Calculated properties

* hexagonal intermetallic LaAuCd in P-62m: DFT (r2SCAN) ΔE_hull 0.0 meV per atom, energy of cohesion 3.54 eV/atom, electronic DOS g(EF) 0.81 per eV per atom, unenhanced Sommerfeld coefficient γ 5.76 mJ/(mol K²), mass density 9.84 g/cm3, energy of formation including the spin-orbit interaction -0.754 eV/atom
* orthorhombic yttrium palladium telluride (Y7Pd2Te2) in Imm2: DFT (r2SCAN) ΔE_hull 0.0 meV per atom, energy of cohesion 4.72 eV/atom, electronic DOS g(EF) 0.73 per eV per atom, unenhanced Sommerfeld coefficient γ 18.9 mJ/(mol K²), mass density 5.95 g/cm3, energy of formation including the spin-orbit interaction -0.934 eV/atom
* cubic intermetallic Sc2AuZn in Fm-3m: DFT (r2SCAN) ΔE_hull 16 meV per atom, energy of cohesion 3.87 eV/atom, electronic DOS g(EF) 0.61 per eV per atom, unenhanced Sommerfeld coefficient γ 5.76 mJ/(mol K²), mass density 7.72 g/cm3, energy of formation including the spin-orbit interaction -0.657 eV/atom
* tetragonal intermetallic La2CuAu3Ga4 in P-4m2: DFT (r2SCAN) ΔE_hull 13 meV per atom, energy of cohesion 4.03 eV/atom, electronic DOS g(EF) 0.54 per eV per atom, unenhanced Sommerfeld coefficient γ 12.7 mJ/(mol K²), mass density 9.91 g/cm3, energy of formation including the spin-orbit interaction -0.715 eV/atom
* monoclinic intermetallic Sr3Pt2Sn3 in C2/m: DFT (r2SCAN) ΔE_hull 80 meV per atom, energy of cohesion 4.14 eV/atom, electronic DOS g(EF) 0.49 per eV per atom, unenhanced Sommerfeld coefficient γ 9.20 mJ/(mol K²), mass density 7.39 g/cm3, energy of formation including the spin-orbit interaction -0.802 eV/atom
* ZrPd4Sb in Cmmm: DFT (r2SCAN) ΔE_hull 56 meV per atom, energy of cohesion 4.76 eV/atom, electronic DOS g(EF) 0.37 per eV per atom, unenhanced Sommerfeld coefficient γ 5.28 mJ/(mol K²), mass density 10.53 g/cm3, energy of formation including the spin-orbit interaction -0.644 eV/atom
* cubic platinum rhodium telluride (PtRh5Te8) in F-43m: DFT (r2SCAN) ΔE_hull 9 meV per atom, energy of cohesion 4.08 eV/atom, electronic DOS g(EF) 0.50 per eV per atom, unenhanced Sommerfeld coefficient γ 16.5 mJ/(mol K²), mass density 8.61 g/cm3, energy of formation including the spin-orbit interaction -0.414 eV/atom
* tetragonal intermetallic YScNiRu in P4mm: DFT (r2SCAN) ΔE_hull 27 meV per atom, energy of cohesion 5.22 eV/atom, electronic DOS g(EF) 0.36 per eV per atom, unenhanced Sommerfeld coefficient γ 3.40 mJ/(mol K²), mass density 6.91 g/cm3
* hexagonal intermetallic Ba2IrGa3 in P6_3/mmc: DFT (r2SCAN) ΔE_hull 60 meV per atom, energy of cohesion 3.80 eV/atom, electronic DOS g(EF) 0.62 per eV per atom, unenhanced Sommerfeld coefficient γ 8.70 mJ/(mol K²), mass density 7.69 g/cm3, energy of formation including the spin-orbit interaction -0.517 eV/atom
* tetragonal calcium cobalt iridium phosphide (CaCoIrP2) in I-4m2: DFT (r2SCAN) ΔE_hull 80 meV per atom, energy of cohesion 5.00 eV/atom, electronic DOS g(EF) 0.33 per eV per atom, unenhanced Sommerfeld coefficient γ 3.90 mJ/(mol K²), mass density 7.74 g/cm3, energy of formation including the spin-orbit interaction -0.855 eV/atom
* orthorhombic calcium palladium copper silicide (CaPdCu2Si) in Imm2: DFT (r2SCAN) ΔE_hull 96 meV per atom, energy of cohesion 4.13 eV/atom, electronic DOS g(EF) 0.40 per eV per atom, unenhanced Sommerfeld coefficient γ 4.75 mJ/(mol K²), mass density 6.02 g/cm3
* YCoGa3 in Pm-3m: DFT (r2SCAN) ΔE_hull 70 meV per atom, energy of cohesion 3.94 eV/atom, electronic DOS g(EF) 0.34 per eV per atom, unenhanced Sommerfeld coefficient γ 3.95 mJ/(mol K²), mass density 7.13 g/cm3
* orthorhombic intermetallic TiTaMo in Cmcm: DFT (r2SCAN) ΔE_hull 28 meV per atom, energy of cohesion 6.19 eV/atom, electronic DOS g(EF) 0.99 per eV per atom, unenhanced Sommerfeld coefficient γ 7.02 mJ/(mol K²), mass density 10.75 g/cm3, energy of formation including the spin-orbit interaction -0.109 eV/atom
* rhombohedral intermetallic Ni4Zn3In in R-3m: DFT (r2SCAN) ΔE_hull 62 meV per atom, energy of cohesion 3.36 eV/atom, electronic DOS g(EF) 0.59 per eV per atom, unenhanced Sommerfeld coefficient γ 11.04 mJ/(mol K²), mass density 9.06 g/cm3
* Ca2CoIr2 in Immm: DFT (r2SCAN) ΔE_hull 5 meV per atom, energy of cohesion 4.99 eV/atom, electronic DOS g(EF) 0.42 per eV per atom, unenhanced Sommerfeld coefficient γ 4.90 mJ/(mol K²), mass density 8.70 g/cm3, energy of formation including the spin-orbit interaction -0.358 eV/atom
* cubic intermetallic V6MnFe in Pm-3: DFT (r2SCAN) ΔE_hull 41 meV per atom, energy of cohesion 4.55 eV/atom, electronic DOS g(EF) 0.78 per eV per atom, unenhanced Sommerfeld coefficient γ 14.64 mJ/(mol K²), mass density 6.73 g/cm3
* hexagonal manganese copper aluminum carbide (Mn4CuAlC2) in P-6m2: DFT (r2SCAN) ΔE_hull 58 meV per atom, energy of cohesion 4.54 eV/atom, electronic DOS g(EF) 0.24 per eV per atom, unenhanced Sommerfeld coefficient γ 4.40 mJ/(mol K²), mass density 6.23 g/cm3
* InTi3Te6 in P21/m: r2SCAN+rVV10 ΔE_hull 88 meV per atom, energy of cohesion 3.93 eV/atom, electronic DOS g(EF) 0.39 per eV per atom, unenhanced Sommerfeld coefficient γ 9.3 mJ/(mol K²), mass density 6.25 g/cm3, energy of formation including the spin-orbit interaction -0.682 eV/atom
* LaCuGe3 in Cmmm: DFT (r2SCAN) ΔE_hull 58 meV per atom, energy of cohesion 4.38 eV/atom, electronic DOS g(EF) 0.30 per eV per atom, unenhanced Sommerfeld coefficient γ 3.55 mJ/(mol K²), mass density 6.93 g/cm3
* tetragonal intermetallic HfRu2Zn in P4/mmm: DFT (r2SCAN) ΔE_hull 96 meV per atom, energy of cohesion 5.50 eV/atom, electronic DOS g(EF) 0.77 per eV per atom, unenhanced Sommerfeld coefficient γ 7.28 mJ/(mol K²), mass density 12.29 g/cm3, energy of formation including the spin-orbit interaction -0.398 eV/atom
* orthorhombic CoAsTe in Pmn2_1: DFT (r2SCAN) ΔE_hull 15 meV per atom, energy of cohesion 3.50 eV/atom, electronic DOS g(EF) 0.16 per eV per atom, unenhanced Sommerfeld coefficient γ 1.11 mJ/(mol K²), mass density 7.85 g/cm3, energy of formation including the spin-orbit interaction -0.203 eV/atom
* trigonal intermetallic RhPt7Cu4 in P-3m1: DFT (r2SCAN) ΔE_hull 31 meV per atom, energy of cohesion 5.18 eV/atom, electronic DOS g(EF) 0.91 per eV per atom, unenhanced Sommerfeld coefficient γ 25.7 mJ/(mol K²), mass density 16.94 g/cm3, energy of formation including the spin-orbit interaction -0.112 eV/atom
* tetragonal gold indium gallium telluride (Au2InGaTe4) in I-42m: r2SCAN+rVV10 ΔE_hull 51 meV per atom, energy of cohesion 3.14 eV/atom, electronic DOS g(EF) 0.018 per eV per atom, unenhanced Sommerfeld coefficient γ 0.32 mJ/(mol K²), mass density 7.25 g/cm3, energy of formation including the spin-orbit interaction -0.210 eV/atom
* orthorhombic yttrium ruthenium silicide (Y3RuSi2) in Pnma: DFT (r2SCAN) ΔE_hull 52 meV per atom, energy of cohesion 5.42 eV/atom, electronic DOS g(EF) 0.51 per eV per atom, unenhanced Sommerfeld coefficient γ 7.26 mJ/(mol K²), mass density 5.20 g/cm3